Simulation summary

MgPt2Si2 (C2/m) was studied in r²SCAN, where its EFG V_zz (Mg) equals -2.84 ×10²¹ V/m², its asymmetry parameter of the electric field gradient at Mg equals 0.28, its magnitude of e²qQ/h at the Mg site equals 13.7 MHz, its highest NQR transition frequency for Mg equals 4.04 MHz and its EFG V_zz (Si) equals 2.48 ×10²¹ V/m². Within r²SCAN, cubic SnCoFeCr (F-43m) (remark: doubtful: the cells may be in different spin or electronic states, so their differences needn't come from the stated change) is found to have a lowest q = 0 optical phonon frequency ν_opt (minus sign if imaginary) of 188.1 cm-1. monoclinic HgK2Se2 (C2/m) was studied in r2SCAN+rVV10, where its CBM effective mass equals 0.39 mₑ. triclinic SnZr7O16 (P1) was studied in r²SCAN, where its net magnetization equals 0.00 μB/atom. A substitutional chromium impurity at the zinc site in cubic Be3ZnTe4 (P-43m) was studied in r2SCAN with HSE06 band edges, where its number of unpaired electrons in the +1 charge state equals 3, its number of unpaired electrons in the 0 charge state equals 4 and its number of unpaired electrons in the -1 charge state equals 5. tetragonal CoIrW2 (I4/mmm) was studied in PBEsol, where its elastic modulus C13 equals 227.2 GPa, its elastic modulus C33 equals 558.0 GPa, its elastic modulus C44 equals 207.4 GPa, its polycrystalline Poisson's ratio ν (Hill average) equals 0.289, its v_L (polycrystal) equals 5.446 km/s and its polycrystalline transverse sound velocity equals 2.967 km/s. Within HSE06 + spin-orbit coupling, hole-type charge carriers in orthorhombic barium thiosilicate (Pnma) is found to have a thermopower S with 1e+18 carriers/cm³ at 900 K of 772 μV/K, a thermopower S with 1e+19 carriers/cm³ at 900 K of 573 μV/K, a thermopower S with 1e+20 carriers/cm³ at 900 K of 375 μV/K and a thermopower S with 1e+21 carriers/cm³ at 900 K of 176 μV/K. rhombohedral Rh2CoGeO6 (R3) was studied in r2SCAN+U, where its CBM effective mass equals 1.60 mₑ. Within r²SCAN, monoclinic Sc5O(0 1 0) surface (C2/c) (remark: perhaps lowered by a distortion) is found to have a surface energy γ of 1.24 J/m². tetragonal HfPt2O6 (P42/mnm) was studied in HSE06, where its computed band-gap energy equals 2.14 eV. Within r²SCAN, tetragonal CuTi2H2 (I4/mmm) is found to have an absorption cross section per unit volume of a small sphere in water from 400 to 700 nm of 18 μm²/μm³ and an absorption cross section per unit volume of a small sphere in water from 700 to 1350 nm of 5.7 μm²/μm³. monoclinic InPbClF2 (P21/m) was studied in r2SCAN+rVV10, where its electron effective mass m_n* (density of states) equals 2.7 mₑ, its effective density of states in the conduction band at 300 K equals 1.1e+20 cm^-3, its energy separation between the two lowest conduction bands equals 0.00 eV, its m_h* equals 1.7 mₑ, its effective hole mass for density of states calculations equals 4.4 mₑ and its valence-band effective DOS at 300 K equals 2.3e+20 cm^-3. triclinic C8H8N2O3 (P-1) was studied in r2SCAN+rVV10, where its energy above the convex hull equals 156 meV atom⁻¹, its cohesive energy per atom equals 5.07 eV per atom and its density equals 1.57 g/cc. Within r²SCAN, trigonal In3Pd4Mg2 (P-3m1) is found to have a mean atomic volume of 17.4 A^3/atom. wulfenite (PbMoO4) (I41/a) (on the r2SCAN structure) was studied in LC-ωPBE, where its computed band-gap energy equals 8.68 eV. Within r2SCAN+U, monoclinic Ti5Sr3O12 (C2/c) is found to have a net magnetization of 0.00 μB/atom. Within r²SCAN, Er2Rh3Ge5 (C2/c) is found to have a 4p orbital population per Ge atom (occupied states) of 2.7 and an E_F-referenced center of mass of the occupied Ge 4p partial DOS of -3.92 eV. Within PBEsol, trigonal ScLaN2 (P3m1) is found to have a lowest q = 0 optical phonon frequency ν_opt (minus sign if imaginary) of -154.2 cm-1. orthorhombic Pu2CdMgO8 (Cmmm) was studied in r²SCAN, where its valence-band separation E_v1 − E_v2 within the VBM spin channel equals 0.13 eV. orthorhombic Ga2Co3Fe3 (Pmmm) was studied in r²SCAN, where its mean atomic volume equals 11.7 A^3/atom. Y4MgSe7 (Cm) was studied in r2SCAN+rVV10 shifted to the HSE06 gap, where its computed onset–gap separation (E_onset − E_gap) equals 1.00 eV, its lowest photon energy with direct absorption coefficient α_dir ≥ 10 μm⁻¹ equals 3.32 eV, its optical absorption coefficient for vertical transitions at a wavelength of 589 nm equals 0.55 per μm and its limiting efficiency of a 0.5-micrometre-thick solar cell based on the direct absorption spectrum equals 11.1 %. Within r²SCAN, tetragonal Ru2MgO6 (P42/mnm) (at a temperature of 600 K) is found to have an a-axis lattice thermal conductivity of 8.5 W/m-K, a lattice thermal conductivity κ_l in the b direction of 8.5 W/m-K and a c-axis phonon thermal conductivity k_ph of 10 W/m-K. Within r2SCAN+U, stibivanite-2O (VSb2O5) (at a temperature of 600 K) is found to have a median heat-carrier MFP of 5.1 nm, a thermal-conductivity-weighted median phonon group velocity of 2.0 km/s and a median relaxation time of heat-carrying phonons of 2.9 ps. LiCuAl2Se4 (I-42m) was studied in PBEsol, where its lowest q = 0 optical phonon frequency ν_opt (minus sign if imaginary) equals 73.24 cm-1, its average high-frequency dielectric constant equals 6.510 and its n_avg (long-wavelength limit, mean over directions) equals 2.551.